DFT results

BiCs$_2$OF$_5$ [I4mm]
functional: PBE0
unit cell volume (18 atoms): 431.3 Å³

Zr3Ru4Al12 [Cmcm]
functional: r2SCAN
conventional cell volume: 1202 Å³
number of formula units Z: 4

magnesium zinc oxide MgZn$_3$O$_4$ [P$\bar{4}$3m]
functional: rigid-ion Morse (force field)
unit cell volume: 94.14 Å³
number of formula units Z: 1
volume per atom: 11.77 Å³

Rh-Ni compound Rh$_2$Ni$_7$ [Fmmm]
functional: r2SCAN
conventional cell volume: 410.6 Å³
number of atoms in the cell: 36

niobium oxide Nb$_2$O$_5$ [I4/mmm]
functional: PBE
unit cell volume (14 atoms): 265.4 Å³

Tl2PtBr5Cl [I4mm]
functional: PET-OMAD-S (machine-learned potential)
unit cell volume: 510.1 Å³
number of formula units Z: 2

orthorhombic CaVO3 [Pnma]
functional: r2SCAN
unit-cell volume: 213.0 Å³
number of atoms in the cell: 20

B5P2BiSb2 [R3m]
functional: r2SCAN
conventional cell volume (hexagonal axes): 479.4 Å³
number of atoms in the cell: 30
volume per atom: 15.98 Å³

Fe5Pt2PdNi2 [P4/mmm]
functional: PBEsol
unit cell volume: 123.8 Å³
number of formula units Z: 1

Co$_3$Rh$_3$Ir$_3$V$_2$Ta [P$\bar{1}$]
functional: r2SCAN
conventional cell volume (12 atoms): 156.5 Å³

Ti-Tl compound Ti$_3$Tl [I4/mmm]
functional: r2SCAN
cell volume: 147.1 Å³
number of atoms in the cell: 8

BeCdSi$_2$Bi$_4$ [I$\bar{4}$]
functional: PET-OMat-S (machine-learned potential)
cell volume (16 atoms): 503.7 Å³